formula  space group  method  net magnetic moment [μB per formula unit]
ZnCr  Pm3̄m, No. 221  r2SCAN meta-GGA  0.00